Computed values

r2SCAN with HSE06's shift gives SnO2-Al2O3-Ga2O3 glass (molar ratio 58.2:21.3:20.6) (remark: a learned potential made the glass) a refractive index at 633 nm of 1.911. HSE06 predicts that Ba1 F6 Fe1 Li1 in P312, No. 149 has a computed band gap of 5.3 eV. HSE06 gives Ir1 La4 Zn3 in P4/mmm, No. 123 an elastic constant C33 of 87.56 GPa, an elastic constant C44 of 21.96 GPa, a Poisson's ratio (Hill average) of 0.316, a longitudinal speed of sound in a polycrystal of 3.470 km/s, a transverse speed of sound in a polycrystal of 1.799 km/s and an elastic Debye temperature of 203.1 K. r2SCAN+rVV10 gives C15H11ClO2 in P21, No. 4 an energy above hull of 203 meV/atom, a cohesive energy of 5.26 eV/atom and a density of 1.50 g/cm³. r2SCAN + SOC predicts that Fe1 Ga1 Ti1 in P-62m, No. 189 has an orbital moments (spins along b, Ti) of -0.008 μB. r2SCAN predicts that Ba2 Cs2 O3 in R-3m, No. 166 has a magnetic moment of 0.0 μB/atom. LDA gives Ba1 O5 Sm2 Zn1 in Pnma, No. 62 a formation energy of -3.1 eV/atom. HSE06 + SOC predicts that the interface of In0.875Ga0.125P0.4375Sb0.5625 with InSb0.25P0.75 grown on GaSb(001) has an electron barrier from the first layer into the second of -0.135 eV, a hole barrier from the first layer into the second of 0.318 eV, a computed first layer's gap of 0.439 eV and a computed second layer's gap of 0.622 eV. r2SCAN predicts that Ba1 Mg2 Si1 in P4/nmm, No. 129 has a states at the Fermi level per eV per atom of its element (Ba 5d) of 0.39 and a states at the Fermi level per eV per atom of its element (Si 3p) of 0.11. r2SCAN predicts that In1 Sc4 Zn3 in R-3m, No. 166 has a width of hyperbolic range of 0.00 eV and a mean interband ε2 from 800 to 2500 nm of 15. HSE06 gives Ga2Al2B3As7 in R3m (+3% biaxial strain in the (0001) plane) a computed smallest direct gap of 0.765 eV, an energy relative to the unstrained cell of 19.77 meV/atom and a mean in-plane stress, positive in tension of 5.415 GPa. HSE06 predicts that CrB4 in Immm (+1.6% uniaxial strain along [100], other dimensions held) has a lowest optical phonon at the zone centre (negative if imaginary) of 364.4 cm⁻¹. r2SCAN+rVV10 gives I8 Sn3 Tl2 in C2/m, No. 12 an energy above hull of 42 meV/atom, a cohesive energy of 2.61 eV/atom, a density of 5.18 g/cm³ and a formation energy with spin-orbit coupling of -0.511 eV/atom. r2SCAN+rVV10 predicts that cubic CoGa(110) covered by fcc Pt(110) has a work of separation of 4.13 J/m², a shortest distance across of 2.56 Å and a contact potential of 0.392 eV. r2SCAN+rVV10 predicts that Co1 F3 in R-3c, No. 167 (remark: doubtful: the run may have ended in a false, metastable or unconverged electronic or spin state) has a density of states within about 0.4 eV of the Fermi level of 0.339 states/eV per atom and a spin polarisation near the Fermi level of -91.42 %. r2SCAN + SOC gives electrons in CsNaSe in P4/nmm a Seebeck coefficient at 600 K (doping 1e+18 per cm³) of -436 μV/K, a Seebeck coefficient at 600 K (doping 1e+19 per cm³) of -248 μV/K and a Seebeck coefficient at 600 K (doping 1e+20 per cm³) of -126 μV/K.